- Na₂MgGeO₄ (Pc, no. 7): the RPA on the volume (on PBEsol's orbitals) V0 (RPA) 13.41 A^3/atom